InSe2 [C2/m]
functional: r2SCAN+rVV10
unit cell volume (Z = 4): 313.3 Å³

Rb2FeF4 [I4/mmm]
functional: DFT (r2SCAN)
unit cell volume (14 atoms): 242.3 Å³

A15 Mo3Si [Pm-3n, cubic]
functional: rVV10
unit cell volume (8 atoms): 120.6 Å³
volume per atom: 15.07 Å³

CrO6TaTi [P312, trigonal]
functional: DFT (r2SCAN)
unit cell volume: 93.42 Å³
number of atoms in the cell: 9
volume per atom: 10.38 Å³

Li2TaIr4Al [P4/mmm]
functional: DFT-PBE
unit cell volume: 110.2 Å³
number of atoms in the cell: 8

YNiAuZn [R3m]
functional: hybrid DFT (HSE06)
unit cell volume (hexagonal axes): 221.3 Å³
number of atoms in the cell: 12

Co2Y2Zn [Immm, orthorhombic]
functional: DFT-PBEsol
unit cell volume: 175.1 Å³
number of formula units Z: 2

Nb2Se4Sr [P21/m, monoclinic]
functional: r2SCAN+rVV10
unit cell volume: 684.3 Å³
number of formula units Z: 4

Br3O10P5 [Cm, monoclinic]
functional: r2SCAN+D4
unit cell volume (Z = 2): 662.4 Å³
volume per atom: 18.40 Å³

MgMn3SeSTe2 [Pm]
functional: DFT (r2SCAN)
remark: not the ground state
unit cell volume (Z = 1): 224.6 Å³

hcp Re [P63/mmc]
functional: rev-vdW-DF2
unit cell volume (2 atoms): 29.56 Å³
volume per atom: 14.78 Å³

BaNiAl4 [Cmcm]
functional: DFT (r2SCAN)
unit cell volume (24 atoms): 483.1 Å³

CdHgSTe [P3m1, trigonal]
functional: DFT-PBE
unit cell volume: 125.4 Å³
number of atoms in the cell: 4

BiInLaSe4Tl [P2/m, monoclinic]
functional: DFT (r2SCAN)
unit cell volume (Z = 1): 248.6 Å³

cadmoselite (CdSe)
functional: r2SCAN+rVV10, at 300 K with vibrations
unit cell volume: 114.1 Å³
number of formula units Z: 2

InLa5 [P-62m, hexagonal]
functional: DFT (r2SCAN)
unit cell volume (Z = 1): 203.8 Å³

Pd3Sc2Zr [Immm, orthorhombic]
functional: PET-OMat-S (machine-learned potential)
unit cell volume (12 atoms): 229.9 Å³

AgInZr2 [Pmmm, orthorhombic]
functional: HISS
unit cell volume (Z = 1): 83.58 Å³

FeRuSi [P-62m]
functional: DFT (r2SCAN)
unit cell volume (Z = 3): 115.6 Å³

BrHILa [R3m, rhombohedral]
functional: r2SCAN+rVV10
unit cell volume (hexagonal axes): 332.2 Å³
number of formula units Z: 3

As6La5Y [C2/m, monoclinic]
functional: DFT (r2SCAN)
unit cell volume (24 atoms): 694.8 Å³

CrLa2O6V [P4/mmm, tetragonal]
functional: SevenNet-0 (machine-learned potential)
unit cell volume: 123.1 Å³
number of atoms in the cell: 10

2H-GeSi
functional: DFT-PBEsol
unit cell volume: 85.69 Å³
number of atoms in the cell: 4

Ni2RhAl5 [P2]
functional: DFT-PBEsol
unit cell volume: 106.4 Å³
number of atoms in the cell: 8